When Pt4Ag in R-3m is calculated with optB86b-vdW, the unit cell volume (hexagonal axes, Z = 3) is 234.3 Å³.

When Ag3 Br6 Cl2 I1 in C2/m, no. 12 is calculated with GGA-PBEsol, the cell volume V is 672.5 Å³, the number of formula units Z is 2 and the volume per atom is 28.02 Å³.